Crystal, Space group, System, Theory, Remark, Result
rhombohedral AsKP₂Zn₄, R-3m, at T = 300 K, r2SCAN, -, median v_g of heat-carrying phonons along the direction of lowest κ 1.9 km/s; τ_median of heat carriers along the axis of smallest κ 19 ps
orthorhombic BaNi₁₀Y, Pmmm, -, r2SCAN, -, mean atomic volume 14.1 Å³/atom
orthorhombic In₂O₅Ti, Cmcm, -, HSE06, -, calculated widest gap in the density of states around E_F 4.204 eV; calculated energy gap between occupied and unoccupied states 4.204 eV
tetragonal CuNiRh₂, P4mm, -, r2SCAN, -, Re(ε) at 633 nm -23; ε_2 at 633 nm 26
orthorhombic Mg₂PtSc, Cmcm, -, r2SCAN, "metallic, and in good metals electrons carry most of the heat", K/μ 2.67; longitudinal sound velocity 4.47 km/s; transverse sound velocity 2.23 km/s; average speed of sound 2.51 km/s; Debye temperature 275 K; κ_min 0.68 W m⁻¹ K⁻¹
double perovskite LuO₆Sr₂Ta, -, -, r2SCAN, -, nearest-neighbour bond length d(Ta–O) 1.99 Å; nearest-neighbour bond length d(Lu–O) 2.19 Å; nearest-neighbour bond length d(Sr–O) 2.52 Å
tetragonal Al₂CS(001) surface, I-42d, terminated by a half layer of Al over CS, r2SCAN, -, calculated energy gap at the surface 0.30 eV
tetragonal CoMnPd₆, P4/mmm, "neutral oxygen in an interstitial position, 32 atoms/cell", PBEsol, doubtful, total spin moment per cell 30.44 μB